{"compound": "SnGe3SSe3", "space_group": "Cm", "method": "PBEsol+U", "volume of the conventional unit cell [Å³]": 358.3, "number of formula units Z": 2, "volume per atom [Å³]": 22.39}
{"compound": "CuAgLiSe2", "space_group": "C2/m", "method": "SevenNet-0 (machine-learned potential)", "volume of the conventional unit cell (10 atoms) [Å³]": 222.1, "volume per atom [Å³]": 22.21}